Calculated properties

MS-PBEl gives Nb2GaSi (P63/mmc, no. 194) (remark: doubtful: it includes the strain energy of another functional's geometry) a ΔEf of -0.16 eV per atom.
r²SCAN gives Y5Zr3 (Cmmm, no. 65) a ΔEf of 0.17 eV per atom.